PbFCl-type lanthanum fluorosulfide | r²SCAN | Pugh's ductility index (B/G): 2.10 | longitudinal wave velocity: 5.41 km/s | shear wave velocity: 2.92 km/s | average sound velocity: 3.26 km/s | T_Debye: 363 K | κph,min: 0.88 W/(m K)
C₁₄H₁₀CoN₆O₄ (space group Cc, #9) | r2SCAN+rVV10 | Pugh's ductility index (B/G): 3.59 | longitudinal wave velocity: 4.04 km/s | shear wave velocity: 1.82 km/s | average sound velocity: 2.05 km/s | T_Debye: 277 K | κph,min: 0.88 W/(m K)
Ge₁₁Si₁₈P₃ (space group P1, #1) | r²SCAN (remark: metallic, and in good metals electrons carry most of the heat) | Pugh's ductility index (B/G): 2.19 | longitudinal wave velocity: 6.18 km/s | shear wave velocity: 3.29 km/s | average sound velocity: 3.68 km/s | T_Debye: 397 K | κph,min: 0.94 W/(m K)
Pt₅B₂ (space group C2/c, #15) | r²SCAN (remark: metallic, and in good metals electrons carry most of the heat) | Pugh's ductility index (B/G): 7.09 | longitudinal wave velocity: 4.03 km/s | shear wave velocity: 1.39 km/s | average sound velocity: 1.58 km/s | T_Debye: 198 K | κph,min: 0.67 W/(m K)
Ce3Ni2B2N3 (space group I4/mmm) | r²SCAN (remark: metallic, and in good metals electrons carry most of the heat) | Pugh's ductility index (B/G): 1.72 | longitudinal wave velocity: 6.05 km/s | shear wave velocity: 3.46 km/s | average sound velocity: 3.84 km/s | T_Debye: 487 K | κph,min: 1.3 W/(m K)
TaRuPdPt (space group Pmmm) | r²SCAN (remark: metallic, and in good metals electrons carry most of the heat) | Pugh's ductility index (B/G): 1.98 | longitudinal wave velocity: 5.34 km/s | shear wave velocity: 2.94 km/s | average sound velocity: 3.27 km/s | T_Debye: 395 K | κph,min: 1.0 W/(m K)
Sr₈CuN₂ (space group C2/m, #12) | r2SCAN+rVV10 (remark: metallic, and in good metals electrons carry most of the heat) | Pugh's ductility index (B/G): 3.10 | longitudinal wave velocity: 2.43 km/s | shear wave velocity: 1.16 km/s | average sound velocity: 1.30 km/s | T_Debye: 111 K | κph,min: 0.22 W/(m K)
Ca₂Ni₃Ge₂ (space group Pmma, #51) | r²SCAN (remark: metallic, and in good metals electrons carry most of the heat) | Pugh's ductility index (B/G): 1.96 | longitudinal wave velocity: 5.13 km/s | shear wave velocity: 2.83 km/s | average sound velocity: 3.15 km/s | T_Debye: 359 K | κph,min: 0.88 W/(m K)
SrCa₂P₂ (space group P3̄m1, #164) | r2SCAN+rVV10 | Pugh's ductility index (B/G): 1.75 | longitudinal wave velocity: 5.42 km/s | shear wave velocity: 3.08 km/s | average sound velocity: 3.43 km/s | T_Debye: 335 K | κph,min: 0.69 W/(m K)
CaRhRuO6 (space group P-31c) | r²SCAN | Pugh's ductility index (B/G): 2.42 | longitudinal wave velocity: 5.81 km/s | shear wave velocity: 3.00 km/s | average sound velocity: 3.36 km/s | T_Debye: 430 K | κph,min: 1.2 W/(m K)
Li₆TeO₆ (lithium orthotellurate) (space group R3̄, #148) | r²SCAN | Pugh's ductility index (B/G): 1.19 | longitudinal wave velocity: 5.65 km/s | shear wave velocity: 3.56 km/s | average sound velocity: 3.92 km/s | T_Debye: 549 K | κph,min: 1.6 W/(m K)
Ti₄Co₇Sn₆ (space group R3̄m, #166) | r²SCAN (remark: metallic, and in good metals electrons carry most of the heat) | Pugh's ductility index (B/G): 2.01 | longitudinal wave velocity: 5.00 km/s | shear wave velocity: 2.73 km/s | average sound velocity: 3.05 km/s | T_Debye: 360 K | κph,min: 0.92 W/(m K)
BaB₅O₇F₃ (space group Cmc2₁, #36) | r²SCAN | Pugh's ductility index (B/G): 1.25 | longitudinal wave velocity: 4.58 km/s | shear wave velocity: 2.85 km/s | average sound velocity: 3.14 km/s | T_Debye: 409 K | κph,min: 1.1 W/(m K)
MnP₂O₇ (space group P1̄, #2) | r2SCAN+U | Pugh's ductility index (B/G): 1.62 | longitudinal wave velocity: 6.80 km/s | shear wave velocity: 3.96 km/s | average sound velocity: 4.39 km/s | T_Debye: 574 K | κph,min: 1.6 W/(m K)
orthorhombic perovskite calcium hafnium sulfide | r²SCAN | Pugh's ductility index (B/G): 1.75 | longitudinal wave velocity: 5.37 km/s | shear wave velocity: 3.06 km/s | average sound velocity: 3.40 km/s | T_Debye: 362 K | κph,min: 0.82 W/(m K)
Sc₃IrCu₂Al₃ (space group P6̄2m, #189) | r²SCAN (remark: metallic, and in good metals electrons carry most of the heat) | Pugh's ductility index (B/G): 2.70 | longitudinal wave velocity: 5.39 km/s | shear wave velocity: 2.68 km/s | average sound velocity: 3.01 km/s | T_Debye: 349 K | κph,min: 0.91 W/(m K)
ZnTiF₆·6H₂O (space group R3̄, #148) | r2SCAN+rVV10 | Pugh's ductility index (B/G): 0.89 | longitudinal wave velocity: 3.02 km/s | shear wave velocity: 2.03 km/s | average sound velocity: 2.21 km/s | T_Debye: 310 K | κph,min: 0.87 W/(m K)
CuAsS₂ (space group Pnma, #62) | r2SCAN+rVV10 | Pugh's ductility index (B/G): 1.49 | longitudinal wave velocity: 4.42 km/s | shear wave velocity: 2.63 km/s | average sound velocity: 2.91 km/s | T_Debye: 326 K | κph,min: 0.76 W/(m K)
SrCa₂N₂ (space group P3̄m1, #164) | r²SCAN | Pugh's ductility index (B/G): 2.18 | longitudinal wave velocity: 5.67 km/s | shear wave velocity: 3.03 km/s | average sound velocity: 3.38 km/s | T_Debye: 381 K | κph,min: 0.93 W/(m K)
TaNbWMn (space group P4mm, #99) | r²SCAN (remark: metallic, and in good metals electrons carry most of the heat) | Pugh's ductility index (B/G): 2.78 | longitudinal wave velocity: 5.14 km/s | shear wave velocity: 2.53 km/s | average sound velocity: 2.84 km/s | T_Debye: 339 K | κph,min: 0.91 W/(m K)
CaFe₂PN (space group Cmcm, #63) | r²SCAN (remark: metallic, and in good metals electrons carry most of the heat) | Pugh's ductility index (B/G): 1.36 | longitudinal wave velocity: 6.91 km/s | shear wave velocity: 4.21 km/s | average sound velocity: 4.65 km/s | T_Debye: 584 K | κph,min: 1.5 W/(m K)
Ag₂AuV₃S₆ (space group P6̄2m, #189) | r²SCAN | Pugh's ductility index (B/G): 1.87 | longitudinal wave velocity: 4.64 km/s | shear wave velocity: 2.59 km/s | average sound velocity: 2.89 km/s | T_Debye: 332 K | κph,min: 0.82 W/(m K)
C₆H₁₂MgO₁₄P₂ (space group P1̄, #2) | r2SCAN+rVV10 | Pugh's ductility index (B/G): 1.59 | longitudinal wave velocity: 4.99 km/s | shear wave velocity: 2.92 km/s | average sound velocity: 3.24 km/s | T_Debye: 464 K | κph,min: 1.4 W/(m K)
MnCo₁₀B₃ (space group Fm3̄m, #225) | r²SCAN (remark: metallic, and in good metals electrons carry most of the heat) | Pugh's ductility index (B/G): 2.18 | longitudinal wave velocity: 6.42 km/s | shear wave velocity: 3.42 km/s | average sound velocity: 3.82 km/s | T_Debye: 529 K | κph,min: 1.6 W/(m K)